DFT results

| Crystal | Method | Remark | Valence band offset (AlGa3N4 relative to Gd3GaO6) [eV] | Conduction band offset (AlGa3N4 relative to Gd3GaO6) [eV] |
|---|---|---|---|---|
| Cm AlGa3N4(010) [wurtzite (11-20)] on Cmc21 Gd3GaO6(110) | r²SCAN+rVV10 with HSE06 band edges | 4f levels left out | 1.03 | -0.561 |